First-principles data

Q: What does DFT-HSE06 give for tetragonal SnGeO4 (space group No. 109)?
A: The theoretical band-gap energy is 3.13 eV.

Q: What does r2SCAN with HSE06 band edges give for a Tb-site vacancy in M-TaTbO4 (remark: 4f levels left out)?
A: The E(2−/3−) - E_VBM is 1.38 eV and the E_CBM - E(2−/3−) is 4.32 eV.

Q: What does DFT (LDA) give for rhombohedral Ag2TeBr6 (space group No. 148) (R3 order with 33% unlike pairs)?
A: The density of states N(E) averaged over approximately E_F ± 0.4 eV is 0.795 states/eV per atom.

Task: estimate the DFT-HSE06 result for trigonal Mg2CdO3 (magnesium cadmium oxide) (space group No. 164).
Answer: theoretical minimum direct band gap 3.81 eV

Q: What does r2SCAN+rVV10 shifted to the HSE06 gap give for orthorhombic C4H4ClN3 (space group No. 64)?
A: The zero-frequency electronic refractive index is 1.83, the electronic part of the relative permittivity (ε_el) is 3.34, the refractive index at 589 nm is 1.88, the static electronic birefringence is 0.121, the Δn at 589 nm is 0.136 and the ν_d is 19.

Task: estimate the DFT-r2SCAN result for tetragonal Zr-Rh-Zn compound Zr4RhZn (space group No. 123).
Answer: bulk elastic modulus 121 GPa

Q: What does r2SCAN+rVV10 give for tetragonal Sr-Cu-Al compound Sr2CuAl7 (space group No. 115)?
A: The mean atomic volume is 21.2 Å^3/atom.

Task: estimate the DFT-r2SCAN result for cubic LiAg2Ge (lithium silver germanide) (space group No. 225).
Answer: density 7.61 g/cm³, formation energy with respect to competing phases 48 meV per atom and density of states at the Fermi level 0.24 per eV per atom

Task: estimate the r2SCAN+D3(BJ) result for Pt4S2Se5Te (space group P3m1) (+1.5% biaxial strain in the (0001) plane).
Answer: mean atomic volume 20.8 Å^3/atom

Q: What does DFT-r2SCAN give for rhombohedral Ba-Pd-Au compound Ba3Pd7Au2 (space group No. 166)?
A: The interband ε_2 at 0.5 eV is 22, the interband ε_2 at 0.75 eV is 18, the interband ε_2 at 1 eV is 18, the interband ε_2 at 1.25 eV is 26, the interband ε_2 at 1.5 eV is 32 and the interband ε_2 at 2 eV is 21.

Task: estimate the r2SCAN+rVV10 result for triclinic Nb2S9 (niobium sulfide) (space group No. 2).
Answer: bulk elastic modulus 22 GPa

Q: What does DFT-HSE06 give for Cl as an interstitial at the interface of TiN(111) on 4H-SiC(0001) (3.05×10¹⁴ per cm²) (remark: the contact is strongly strained; a lone dopant may differ; an idealized interface; the same calculation in r2SCAN failed its lab check on Si and Ge)?
A: The interface segregation energy relative to bulk 4H-SiC is -1.85 eV, the segregation energy from bulk TiN is -0.65 eV and the impurity energy difference between bulk TiN and bulk 4H-SiC, E(TiN) − E(4H-SiC) is -1.20 eV.

Task: estimate the r2SCAN+rVV10 result for monoclinic NaOH (space group No. 11).
Answer: m*_h,b 0.88 m_e, effective mass of holes at 12° to the ab-plane normal 4.9 m_e and hole mass 12° off the a-axis 24 m_e

Task: estimate the r2SCAN shifted to the HSE06 gap result for monoclinic La2PN (space group No. 13).
Answer: zero-frequency electronic refractive index 3.16, electronic part of the relative permittivity (ε_el) 10.0, refractive index at 589 nm 3.44, static electronic birefringence 0.151, Δn at 589 nm 0.585 and threshold energy for direct absorption of 1 per micrometer 0.90 eV

Q: What does DFT-r2SCAN give for Cr2InGaO8 (space group Imm2) (on the lattice of Mo2InGaO8)?
A: The magnetic moment per atom is 0.17 Bohr magnetons per atom.

Task: estimate the DFT-r2SCAN result for scheelite VSmO4 (at 300 K).
Answer: κ_L along a 7.2 W/m·K, b-direction phonon thermal conductivity k_ph 7.2 W/m·K and c-axis phonon thermal conductivity k_ph 5.8 W/m·K